Q: What does r²SCAN give for rhombohedral PuWN3 (space group R3c)?
A: The energy above the convex hull is 19 meV atom⁻¹, the E_coh is 6.17 eV/atom, the total density of states (TDOS) at EF is 0.04 per eV per atom, the bare electronic specific heat coefficient γ is 0.55 mJ/(mol K²), the ρ_calc is 12.45 g/cm3 and the E_form (SOC) is -1.043 eV/atom.